Calculated properties

r2SCAN+rVV10 gives Ca(111) (Fm-3m) on a KLaTe2(0001) (R-3m) substrate, fit 2 a shortest distance across of 3.92 Å and an interface dipole of 0.790 eV.

HSE06+SOC predicts that p-type transport in rhombohedral La3 O6 Sc1 in #148 (remark: The holes are so heavy that they may hop rather than move in bands, which the calculation assumes) has a highest power factor over relaxation time (300 K) of 8.6 ×10¹⁰ W/(m K² s), a highest power factor over relaxation time (600 K) of 9.6 ×10¹⁰ W/(m K² s) and a highest power factor over relaxation time (900 K) of 9.6 ×10¹⁰ W/(m K² s).

r2SCAN+rVV10 gives amorphous Hf56La23Al21 oxide (remark: a learned potential made the glass) a density of 7.610 g/cm³, a Young's modulus of 129.092 GPa, a mean coordination of the cations of 6.152, a mean bond length of 2.167 Å and a formation energy of -3.660 eV/atom.

r²SCAN predicts that ScGa2 in I41/amd has a nearest neighbours (Ga–Ga) of 2.75 Å and a nearest neighbours (Sc–Ga) of 2.79 Å.

SevenNet-l3i5 (machine-learned potential) predicts that neutral interstitial iodine in monoclinic As1 Br2 I1 Zn3 in #6 (28-atom cell, from the pure elements) has a formation energy of 0.5 eV.

r²SCAN gives trigonal Ag3 Au1 Pd2 in #164 a formation energy of -0.1 eV per atom.

r²SCAN predicts that rhombohedral Au2 Na6 Pd1 in #166 has a states at Fermi level with spin-orbit coupling of 0.31 per eV per atom.

GGA-PBEsol gives tetragonal Ag1 Cu1 V2 in #99 a resistivity times mean free path, ρλ (in the basal plane) of 6.966 10⁻¹⁶ Ω m² and a resistivity times mean free path, ρλ (along c) of 11.86 10⁻¹⁶ Ω m².

r²SCAN predicts that tetragonal Ir6 Nb1 Zr1 in #123 has a states at the Fermi level per eV per atom of its element (Zr 4d) of 0.15, a states at the Fermi level per eV per atom of its element (Nb 4d) of 0.22 and a states at the Fermi level per eV per atom of its element (Ir 5d) of 0.45.

r²SCAN predicts that Mg4NiPt3 in I4/mmm has a quadrupole coupling size (Ni) of 2.27 MHz and a highest NQR line (Ni) of 1.13 MHz.

r²SCAN predicts that crystalline OsRu on amorphous ZrO2 (remark: a learned potential made the glass) has a work function of the parted electrode of 5.183 eV and a unrelaxed work of separation of 1.502 J/m².

HSE gives rhombohedral C1 Ga1 Ti2 in #166 a lowest optical phonon at the zone centre (negative if imaginary) of 132.3 cm⁻¹.

linear response in r2SCAN gives tetragonal N2 Sc1 Ti1 in #141 (spin-orbit: if heavy) an electron-phonon coupling λ of 0.57.

r2SCAN+rVV10 gives Nd2PdSb4 in P-4m2 a shear modulus of 30 GPa and a Young's modulus of 79 GPa.

GGA-PBEsol gives tetragonal Mn5 Te4 in #87 a volume of 18 Å³ per atom.

r²SCAN predicts that SrAg3Au2 in P6/mmm has a formation energy of -0.4 eV per atom.

r2SCAN+rVV10 predicts that orthorhombic Al2 K2 S10 Si3 in #43 has a calculated band gap of 3.6 eV.

r2SCAN+rVV10 gives rhombohedral ordered Sn0.5Ge0.5Se in #160 a mean Bader charge (Sn) of 0.81 e, a mean Bader charge (Ge) of 0.69 e and a mean Bader charge (Se) of -0.75 e.

r²SCAN predicts that a (100)-oriented orthorhombic S4 Sc2 Sr1 surface in #62 has a surface energy of 0.7 J/m².

r2SCAN+rVV10 gives Ru(0001) in contact with Hf-terminated SrHfO3(101) (orthorhombic perovskite type) (remark: this method failed a lab check: a work of adhesion's change between two substrates) a work of separation of 1.63 J/m², a work of adhesion (at most twice the metal's surface energy) of 1.63 J/m² and a contact angle of 120 degrees.

r²SCAN gives hexagonal Mg3 Rh2 Y3 Zn1 in #189 an interband ε2 (3 eV) of 11 and an interband ε2 (5 eV) of 4.2.

r²SCAN gives the (011) surface of Ba(N3)Cl in P21/m (ending in 3 N over Cl) a calculated gap at face of 4.01 eV.

r2SCAN+rVV10 gives rhombohedral Br8 Ca3 Cd1 in #166 an electron density of states mass of 0.77 m_e, an effective density of conduction states at 300 K of 1.7e+19 per cm³, a distance to the next conduction band of 1.85 eV, a hole mass of 1.8 m_e, a hole density of states mass of 2.0 m_e and an effective density of valence states at 300 K of 7.3e+19 per cm³.

r²SCAN predicts that a Nb3Sn/Ga2AsP(001) stack has an interface energy of 0.62 J/m².

rVV10 predicts that CoAsO4 in C2/m has a lowest optical phonon at the zone centre (negative if imaginary) of 214.4 cm⁻¹.

r²SCAN predicts that orthorhombic Ir2 La1 Mg3 Pd1 Y2 in #38 has a field gradient Vzz (Y) of 4.36 ×10²¹ V/m² and a field gradient's asymmetry (Y) of 0.67.

r²SCAN predicts that BeCdSn2P4 in I-4 (at 600 K) has a lattice thermal conductivity of 7.9 W/(m K), an isotopically pure lattice thermal conductivity of 8.2 W/(m K), a lattice thermal conductivity in 100 nm grains of 3.5 W/(m K), a lattice thermal diffusivity of 4.5 mm²/s, an isochoric heat capacity of 1.77 MJ/(m³ K) and a heat capacity weighted anharmonic linewidth percent of frequency of 1.6.

r2SCAN+SOC gives WAl4 in I4/m a volume of 15 Å³ per atom.

PBEsol+DMFT gives tetragonal Ir1 Mn5 in #123 a calculated band gap of 0.0 eV.

r²SCAN predicts that CeCuPb in P63/mmc has a field gradient Vzz (Cu) of 5.09 ×10²¹ V/m², a field gradient's asymmetry (Cu) of 0.00, a quadrupole coupling size (Cu) of 27.1 MHz and a highest NQR line (Cu) of 13.5 MHz.

r²SCAN predicts that orthorhombic Ca1 Mn1 O1 S1 in #62 has a Neel temperature of 252 K, a mean field temperature of 628 K, a Curie Weiss temperature of -687 K, a magnon bandwidth of 64 meV and a fastest magnon speed of 22 km/s.

the RPA on two polymorphs gives antifluorite K2O a correction by the RPA to the energy above the start of 0.0 meV per atom, an energy above the start by the RPA of 0.0 meV per atom and a lowering by the RPA of the energy above the start of 0.0 meV per atom.